- TaSnS$_{2}$ (No. 194): DFT (r2SCAN) daylight transmittance at a film thickness of 200 nm 0.0 %